Computed values

DD-RSH-CAM gives substitutional K on the Ba site (K_Ba) in benitoite-type BaSi4O9 (remark: further charges may be stable) a FWHM at 300 K of the luminescence from electron capture by a centre of charge 0 of 0.97 eV.
r2SCAN+rVV10 with HSE06 band edges predicts that the Pt(100)/AcOBr(001) interface (remark: this method failed a lab check: a barrier's change between two metals on one substrate) has a Schottky barrier Φn of 2.33 eV and a Schottky barrier Φp of 2.85 eV.
HLE16 gives rhombohedral BeCd3S2Se2 (R3m) (in the BeZn3S2Se2 lattice) an electron effective mass of 0.26 m_e.
r2SCAN predicts that orthorhombic Cr2MnIrN (Pmm2) has a 3d-projected electron count per Cr site in the occupied bands of 4.8, an EF-referenced center of mass of the occupied Cr 3d partial DOS of -2.21 eV, a 3d-projected electron count per Mn site in the occupied bands of 5.5, an EF-referenced center of mass of the occupied Mn 3d partial DOS of -2.88 eV, a 5d-projected electron count per Ir site in the occupied bands of 8.2 and an EF-referenced center of mass of the occupied Ir 5d partial DOS of -2.48 eV.
mBEEF predicts that orthorhombic Al4NP2As (Pmm2) (remark: doubtful) has an orientationally averaged effective hole mass (harmonic average) of 0.415 m_e.
r2SCAN predicts that monoclinic Pd3Au2Sn2 (C2/m) has a formation energy per atom of -0.30 eV/atom.
r2SCAN+rVV10 shifted to the HSE06 gap gives triclinic KLiSn2Cl6 (P1) a refractive index at 589 nm in a direction 49° from the a axis of 1.89, a n(589 nm) at 37° from the b axis of 1.91 and an index of refraction at 589 nm for light polarized 29° from the c-axis of 1.93.
PBEsol predicts that BiAsS (Pnma) has a formation energy per atom of -0.17 eV/atom.
PBEsol gives Y3PSb2 (P-3m1) (-0.75% biaxial strain in the (0001) plane) a DOS near EF (about ±0.2 eV) of 0.197 states/eV per atom, an E(ε) − E(0) of 0.996 meV atom⁻¹ and a direction-averaged in-plane stress σip (positive for tension) of -0.789 GPa.
vdW-DF3-opt1 predicts that a neutral vacant Zr site (Va_Zr) (site 4 of 4) in orthorhombic ordered Zr0.625Ti0.375N (Cmm2) (32-atom host supercell) has a DOS near EF (about ±0.4 eV) of 0.353 states/eV per atom.
HSE06 predicts that RaBe(PO4)F (Cc) has a calculated energy gap of 7.62 eV.
r2SCAN gives hexagonal Na3Ba2B6O12F (P6_3/m) an energy separation between the two highest valence bands of 0.00 eV.
r2SCAN predicts that an orthorhombic MnPt6Zn5(010) slab (Cmmm) (slab thickness = 6.0 Å) (remark: not the ground state) has a magnetization M of 0.39 μ_B/atom.
r2SCAN gives a self-trapped hole in Zn2VN3 (Cmc21) (remark: no self-trapped carrier was found) an energy gain of the trapped state over the delocalized state of 0.00 eV.
r2SCAN+rVV10 predicts that hexagonal LiTlIBr (P6_3mc) has a lithium electric field gradient (Vzz) of -0.054 ×10²¹ V/m², a ηQ(Li) of 0.00, a magnitude of the Li quadrupole coupling constant of 0.052 MHz, a highest-frequency Li NQR line of 0.026 MHz, a thallium electric field gradient (Vzz) of -2.77 ×10²¹ V/m² and a ηQ(Tl) of 0.00.
r2SCAN predicts that Ti5Rh3 (Im-3m) has an average partial charge on titanium by Bader partitioning of 1.08 e and an average partial charge on rhodium by Bader partitioning of -1.79 e.